First-principles data

1. PbBi₂Se₄ (lead bismuth selenide) [#166]: an optimally tuned hybrid (PBE-based) tuned short-range Fock exchange fraction α 22.1 %, spread of the WF selected for tuning 4.75 Å²
2. Ag2SiS3 [P21/c], +2% biaxial strain in the (001) plane: HSE theoretical band gap 2.54 eV
3. YFeIrO6 [P-31c]: r2SCAN+U N_V (300 K) 3.5e+20 cm^-3, splitting between the top valence band and the next same-spin band 0.00 eV, absolute energy difference between the majority- and minority-spin VBMs 0.51 eV
4. NaCaIrH₆ (sodium calcium iridium hydride) [#216]: r²SCAN Bader volume averaged over Na sites 8.6 Å³, Bader volume averaged over Ca sites 13.2 Å³, Bader volume averaged over Ir sites 19.7 Å³, Bader volume averaged over H sites 8.5 Å³
5. LaCr₂Al₂₀ intermetallic [#227], (1 1 1) facet, terminated by 3 Al over CrAl₃: r²SCAN work function 4.36 eV
6. zirconium disilicide (1 0 6) [#137]: r²SCAN E_surf 1.58 J/m^2
7. Zr₂TiSe₃Te₃ [#156], at 3 gigapascals: r2SCAN+D3(BJ) cell parameter a 3.740 angstrom, lattice constant c 18.51 angstrom, ρ 6.294 g/cm3, mean nearest-neighbour (NN) spacing 2.714 angstrom, shortest Zr nearest-neighbour distance 2.651 angstrom, distance from zirconium to the furthest atom in its first coordination sphere 2.871 angstrom
8. Pd(SeO₃)₂ [#14]: r²SCAN hole effective mass along a* 1.8 m_e, m_h* along b 4.2 m_e, m*_h,∥c 6.3 m_e